Computed values

Compound; Symmetry; Method; Result
ordered Zr₀.₇₅Ti₀.₂₅Fe₂; R3m; DFT (r2SCAN); "first-neighbor distance r(Fe–Fe) 2.47 Å; nearest-neighbour bond length d(Zr–Fe) 2.87 Å; nearest-neighbour bond length d(Ti–Fe) 2.89 Å"
Y2Co5B2; Cmcm; DFT (r2SCAN); "nearest-neighbour bond length d(Co–B) 2.00 Å; first-neighbor distance r(Co–Co) 2.48 Å; nearest-neighbour bond length d(Y–Co) 2.85 Å"
Na₂CeNpCl₈; P1̄; r2SCAN+U; "nearest-neighbour bond length d(Np–Cl) 2.70 Å; nearest-neighbour bond length d(Ce–Cl) 2.71 Å; nearest-neighbour bond length d(Na–Cl) 2.79 Å"
Cu₃(P₂O₇)₂; P2₁/c; DFT (r2SCAN); "nearest-neighbour bond length d(P–O) 1.49 Å; nearest-neighbour bond length d(Cu–O) 1.83 Å"